DFT results

Co2ZnGa5 (space group P42/m) / r2SCAN meta-GGA / unit cell volume (Z = 2) 243.4 Å³